Calculated properties

Compound  Space group  Case  Functional  Remark  Result
Ca₂Mg(BO₃)₂  C2/m  at 300 K  DFT (r2SCAN)  -  frequency below which heat is carried (50%) 98 cm-1; frequency below which heat is carried (90%) 306 cm-1
BiSc₄Te₃  I4/mmm  -  r2SCAN+rVV10  metallic, and in good metals electrons carry most of the heat  bulk over shear modulus 1.93; longitudinal sound speed 4.32 km/s; transverse sound speed 2.39 km/s; mean sound speed 2.66 km/s; Debye temperature 269 K; minimum lattice thermal conductivity 0.58 W/(m K)
PbTh(AsO₄)₂  C2/m  -  r2SCAN shifted to the HSE06 gap with spin–orbit coupling  -  refractive index at 589 nm (along b) 1.85; refractive index at 589 nm (at 14° from a) 1.87; refractive index at 589 nm (at 13° from c) 1.94
C₁₉H₁₃BrO₃S  P-1  -  r2SCAN+rVV10  -  quadrupole coupling size (Br) 535 MHz; highest NQR line (Br) 268 MHz
La₃Au₂Ge₂  C2/m  -  DFT (r2SCAN)  -  formation energy -0.9 eV/atom
Na3Nd3ZrSe8  R-3m  -  r2SCAN+rVV10  4f levels left out  energy above hull 26 meV/atom; density 4.89 g/cm³
Ba₃LaBiS₆  R-3c  -  r2SCAN+rVV10  -  electron effective mass 1.50 m_e
Pt₉CuSn₂  P4/mmm  -  DFT (r2SCAN)  -  states at Fermi level with spin-orbit coupling 0.70 per eV per atom